First-principles data

- ZrMn4As2 in P4_2/mnm: r²SCAN electrons per atom (filled shells, As 4p) 4.0, band centre from the Fermi level (filled shells, As 4p) -5.02 eV
- LiScCr2O8 in I-4m2: r²SCAN energy above hull 10 meV/atom, cohesive energy 5.25 eV/atom, density 3.42 g/cm³
- Mn5Ge3 (10-10) surface in P6_3/mcm, outermost layer Ge, subsurface Mn: r²SCAN surface energy 1.31 J/m2
- R-3m B(01-12) on Pna21 BeSiN2(010): r2SCAN+rVV10 work of separation 4.89 J/m², shortest distance across 1.60 Å, interface dipole 1.17 eV